Simulation summary

We ran r2SCAN meta-GGA on the interface between Ni2Ga3 and aluminum nitride (000-1) and found that its interface energy is 2.31 J/m².

We ran r2SCAN meta-GGA on VNi2Ga on AlSb(001) and found that its interface energy is 0.75 J/m².

When the interface between tungsten disilicide and silicon(001), with segregated Se is calculated with r2SCAN meta-GGA, the interface energy is 1.60 J/m².

We ran r2SCAN meta-GGA on the interface between Zr2Rh and zinc oxide (000-1) and found that its interface energy is -5.88 J/m².

When the interface between platinum ditelluride and diamond(111) is calculated with r2SCAN meta-GGA, the interface energy is 3.67 J/m².

When the interface between hafnium and CdZnTe2(110) is calculated with r2SCAN meta-GGA, the interface energy is 0.19 J/m².

We ran r2SCAN meta-GGA on Ir on GaSb(110) and found that its interface energy is 0.797 J/m².

We ran r2SCAN meta-GGA on Ho on Cd2SeTe(110) and found that its interface energy is -3.32 J/m².

When the interface between RhGa and gallium nitride (000-1) is calculated with r2SCAN meta-GGA, the interface energy is 1.96 J/m².

When the interface between nickel and H-terminated diamond(001) is calculated with r2SCAN meta-GGA, the interface energy is 2.69 J/m².

We ran r2SCAN meta-GGA on the interface between NbCr2 and aluminum nitride (10-10) and found that its interface energy is 2.63 J/m².

When the interface between Pt3Ga and O-terminated diamond(001) is calculated with r2SCAN meta-GGA, the interface energy is -0.62 J/m².

When the interface between titanium and AlGaN2(0001) is calculated with r2SCAN meta-GGA, the interface energy is -3.14 J/m².

We ran r2SCAN meta-GGA on the interface between Gd5Si3 and silicon(111), with segregated Mg and found that its interface energy is 0.00 J/m².

We ran r2SCAN meta-GGA on the interface between La2Ni3 and germanium(111) and found that its interface energy is -1.94 J/m².

When the interface between niobium trialuminide and SiGe(001) is calculated with r2SCAN meta-GGA, the interface energy is 1.22 J/m².

When PdGe on AlP(001) is calculated with r2SCAN meta-GGA, the interface energy is 1.03 J/m².

We ran r2SCAN meta-GGA on the interface between palladium monogermanide and β-Ga2O3(-201) and found that its interface energy is 1.43 J/m².

When the interface between zirconium tritelluride and cadmium selenide (000-1) is calculated with r2SCAN meta-GGA, the interface energy is 0.23 J/m².

We ran r2SCAN meta-GGA on YSi on GaSb(001) and found that its interface energy is -0.0523 J/m².

We ran r2SCAN meta-GGA on the interface between Gd3Si5 and Ga2AsP(001) and found that its interface energy is -0.20 J/m².

We ran r2SCAN meta-GGA on the interface between Sc3CoC4 and AlGaN2(0001) and found that its interface energy is 0.39 J/m².

We ran r2SCAN meta-GGA on the interface between magnesium and aluminum nitride (0001) and found that its interface energy is 1.42 J/m².

We ran r2SCAN meta-GGA on CuTe on Ge(111) and found that its interface energy is 0.18 J/m².

When TiSi on SiGe(001) is calculated with r2SCAN meta-GGA, the interface energy is 1.55 J/m².

We ran r2SCAN meta-GGA on the interface between dicopper antimonide and aluminum nitride (000-1) and found that its interface energy is 1.83 J/m².

We ran r2SCAN meta-GGA on the interface between Ag3Sb and AlGaAs2(001) and found that its interface energy is 0.65 J/m².

When the interface between LaPd5 and gallium nitride (0001) is calculated with r2SCAN meta-GGA, the interface energy is 0.86 J/m².

When the interface between PtPb4 and silicon(110) is calculated with r2SCAN meta-GGA, the interface energy is 0.64 J/m².

We ran r2SCAN meta-GGA on the interface between bismuth and In2AsP(110) and found that its interface energy is 0.57 J/m².

When the interface between LaIr5 and indium phosphide (110) is calculated with r2SCAN meta-GGA, the interface energy is -0.77 J/m².

We ran r2SCAN meta-GGA on the interface between holmium and In2AsP(001) and found that its interface energy is -3.27 J/m².